Simulation summary

We ran DFT-r2SCAN on Sc3TaNb2C6 (No. 12) (remark: metallic, and in good metals electrons carry most of the heat) and found that its bulk-to-shear modulus ratio is 1.32, its compressional wave velocity is 8.40 km/s, its transverse sound velocity is 5.15 km/s, its Debye velocity is 5.69 km/s, its Debye temperature θ_D is 745 K and its glass limit of κ_lat is 2.0 W m-1 K-1.
When Si2Se(120) surface (No. 40) is calculated with DFT-r2SCAN, the work function Φ is 4.71 eV.
When Gd3BiSn4O14 (No. 166) is calculated with DFT-r2SCAN, the energy above the ground-state hull is 4 meV/atom, the E_coh is 5.56 eV atom⁻¹, the theoretical density is 7.88 g/cc and the ΔH_f (incl. SOC) is -2.478 eV atom⁻¹.
We ran DFT-r2SCAN on bilayer nickelate La326 (at p = 2 GPa) and found that its calculated energy band gap is 0.00 eV.
We ran DFT-r2SCAN on Sr3Zn2In4 (No. 12) and found that its ε_2 at 0.5 eV excluding the intraband (Drude) term is 42, its ε_2 at 0.75 eV excluding the intraband (Drude) term is 31, its ε_2 at 1 eV excluding the intraband (Drude) term is 25, its ε_2 at 1.25 eV excluding the intraband (Drude) term is 29, its ε_2 at 1.5 eV excluding the intraband (Drude) term is 24 and its ε_2 at 2 eV excluding the intraband (Drude) term is 18.
We ran DFT-HSE06 on NiSbTe (No. 156) and found that its N(E) within ~0.2 eV of E_F is 0.333 states/eV per atom and its mean carrier speed at the Fermi energy is 8.764 10⁵ m/s.
We ran DFT-PBEsol on YCu4(001) surface (No. 139) (slab thickness = 8.9 Å) and found that its γ_surf is 1.30 J/m2.
We ran r2SCAN+rVV10 on InRhI6 (No. 5) and found that its average net Bader charge per In atom is 1.19 e, its average net Bader charge per Rh atom is 0.33 e and its average net Bader charge per I atom is -0.25 e.
When LiCdSbF6 (No. 149) is calculated with r2SCAN shifted to the HSE06 gap, the long-wavelength index of refraction is 1.68, the high-frequency dielectric constant ε_∞ is 2.83, the optical constant n at 589 nm is 1.72, the Δn(λ → ∞) is 0.003, the optical birefringence at 589 nm is 0.003 and the Abbe coefficient is 28.
We ran DFT-HSE06 on the (0001) surface of LaSeF (P63/mmc) (ending in half a plane of Se over LaF, from the bulk band edges) and found that its surface electron affinity (EA) is 4.58 eV.
We ran rev-vdW-DF2 on Cd2SeTe (P4/nmm) and found that its theoretical density is 6.953 g/cc, its average distance from each atom to its closest neighbor is 2.842 Å, its a is 4.170 Å, its c is 11.85 Å and its Cd-site bond distance averaged over the first neighbor shell is 2.949 Å.
When ScPd2Pt5 (I4/mmm) is calculated with DFT-r2SCAN (remark: metallic, and in good metals electrons carry most of the heat), the bulk-to-shear modulus ratio is 2.85, the compressional wave velocity is 4.39 km/s, the transverse sound velocity is 2.15 km/s, the Debye velocity is 2.41 km/s, the Debye temperature θ_D is 288 K and the glass limit of κ_lat is 0.78 W m-1 K-1.
When Sc5Pd4Si6 (Immm) is calculated with DFT-r2SCAN, the single-crystal elastic constant C44 is 81.5 GPa, the single-crystal elastic constant C55 is 74.7 GPa and the single-crystal elastic constant C66 is 80.2 GPa.
We ran DFT-r2SCAN on La3Ni3Ge2 (Cmcm) and found that its 4s orbital population per Ge atom (occupied states) is 1.4, its centroid of the occupied Ge 4s PDOS (E_F = 0) is -8.60 eV, its 4p orbital population per Ge atom (occupied states) is 3.1 and its centroid of the occupied Ge 4p PDOS (E_F = 0) is -2.48 eV.
We ran DFT-r2SCAN on Bi3GaS6 (No. 36) (remark: signs depend on the cell's orientation) and found that its d33 (SHG) is -38.2 pm/V, its d32 (SHG) is 29.2 pm/V and its d31 (SHG) is 26.1 pm/V.
We ran DFT-r2SCAN on BaAg2Bi2O6 (No. 12) and found that its principal component of the electric field gradient at the silver site is -23.8 ×10²¹ V/m², its Ag-site field-gradient asymmetry parameter is 0.14, its principal component of the electric field gradient at the barium site is 15.0 ×10²¹ V/m², its Ba-site field-gradient asymmetry parameter is 0.82, its abs(C_Q) for Ba is 85.3 MHz and its frequency of the uppermost Ba NQR line is 47.2 MHz.